Computed values

Crystal	Space group	System	Theory	Result
Cu2CdSiSe2S2	Fmm2	at 300 K	r2SCAN	lattice thermal conductivity 3.4 W m-1 K-1; lattice thermal conductivity κ_pure of isotopically pure material 3.4 W m-1 K-1; lattice thermal conductivity at a crystallite size of 100 nm 1.7 W m-1 K-1; lattice heat diffusivity 1.8 mm²/s; volumetric heat capacity at constant volume 1.83 MJ/(m³ K); heat-capacity-weighted anharmonic linewidth-to-frequency ratio in percent 2.9
Bi₂CaO₄	#12	at 300 K	r2SCAN+rVV10	a-axis lattice thermal conductivity 2.9 W m-1 K-1; lattice thermal conductivity along [010] 6.5 W m-1 K-1; c-axis phonon thermal conductivity kph 3.3 W m-1 K-1
Al₂Ga₂GeO₈	#12	at 300 K	r2SCAN	a-axis lattice thermal conductivity 9.9 W m-1 K-1; lattice thermal conductivity along [010] 25 W m-1 K-1; c-axis phonon thermal conductivity kph 14 W m-1 K-1
Hf₃Mn₂S₈	#12	at 600 K	r2SCAN	a-axis lattice thermal conductivity 1.4 W m-1 K-1; lattice thermal conductivity along [010] 1.9 W m-1 K-1; c-axis phonon thermal conductivity kph 2.1 W m-1 K-1